When palladium (Pd) is calculated with optB88-vdW, the conventional cell volume (4 atoms) is 61.74 Å³ and the volume per atom is 15.44 Å³.
When B2 HfRu in Pm3̄m is calculated with PBEsol, the unit cell volume is 33.04 Å³ and the number of formula units Z is 1.
We ran PBEsol on monoclinic Nb6C5 in C2/m and found that its volume of the conventional unit cell is 261.7 Å³ and its number of formula units Z is 2.
When rutile ruthenium(IV) oxide is calculated with r2SCAN+D3(BJ)-ATM, the unit cell volume is 62.11 Å³, the number of atoms in the cell is 6 and the volume per atom is 10.35 Å³.
When LaCoPH in P4/nmm is calculated with r²SCAN, the unit cell volume is 121.9 Å³, the number of atoms in the cell is 8 and the volume per atom is 15.24 Å³.
When cerium oxytelluride (Ce₂O₂Te) in I4/mmm is calculated with MACE-MPA-0 (machine-learned potential), the volume of the conventional unit cell is 210.3 Å³, the number of formula units Z is 2 and the volume per atom is 21.03 Å³.
When P₂TeSe₈ in C2/m is calculated with HSE06+D3, the conventional cell volume (Z = 2) is 689.4 Å³.
We ran r2SCAN+rVV10 on HfP₂Se₆ in C2 and found that its cell volume V is 490.3 Å³ and its number of atoms in the cell is 18.
When Sr2IrRhIn4 in Amm2 is calculated with r2SCAN+rVV10, the unit-cell volume (Z = 2) is 379.6 Å³ and the volume per atom is 23.73 Å³.
We ran r2SCAN+U on SrLaCoFeO₆ in R3̄ and found that its cell volume (hexagonal axes) is 685.8 Å³, its number of formula units Z is 6 and its volume per atom is 11.43 Å³.
We ran PET-OMat-S (machine-learned potential) on Li₂FeNi₃O₈ in R3̄m and found that its conventional cell volume (hexagonal axes) is 409.6 Å³ and its number of formula units Z is 3.
We ran r2SCAN+U on MnPuF₆ in Fm3̄m and found that its volume of the conventional unit cell (32 atoms) is 607.7 Å³.
When WRhNi₂ in P4/mmm is calculated with r²SCAN, the cell volume V is 50.17 Å³ and the number of atoms in the cell is 4.
We ran N12 on Zr2Mn6B in Fm-3m and found that its unit cell volume is 460.7 Å³ and its number of atoms in the cell is 36.
We ran r2SCAN+rVV10 on Li₂CePaTe₄ in P2/m and found that its cell volume is 239.0 Å³ and its number of atoms in the cell is 8.
When BaMg₂PNO₈ in P3 is calculated with MACE-MPA-0+D3(BJ) (machine-learned potential), the cell volume (Z = 1) is 191.4 Å³.
When lanthanum copper oxytelluride (LaCuOTe) in P4/nmm is calculated with PBEsol, the conventional cell volume is 156.9 Å³, the number of atoms in the cell is 8 and the volume per atom is 19.61 Å³.
We ran r2SCAN+rVV10 on LaNb7O12 in P21/c and found that its unit cell volume (80 atoms) is 988.8 Å³ and its volume per atom is 12.36 Å³.
We ran AM05 on Au₄CuSi in P4/mmm and found that its unit cell volume is 103.2 Å³, its number of formula units Z is 1 and its volume per atom is 17.20 Å³.
When LiCuGa2S4 in Ama2 is calculated with PBEsol, the volume of the unit cell (Z = 4) is 601.0 Å³.
When WPo₃O₉ in P6₃ is calculated with r2SCAN+rVV10, the unit-cell volume is 339.8 Å³ and the number of atoms in the cell is 26.
When Heusler MnCo2Sb in Fm-3m is calculated with SevenNet-0 (machine-learned potential), the unit-cell volume (16 atoms) is 216.9 Å³.
When NiInO3 in Cmcm is calculated with r2SCAN+U, the unit cell volume is 224.6 Å³ and the number of formula units Z is 4.
When Cs₂SnI₂Br₄ in P4₂/mnm is calculated with r2SCAN+rVV10, the unit cell volume is 680.9 Å³ and the number of atoms in the cell is 18.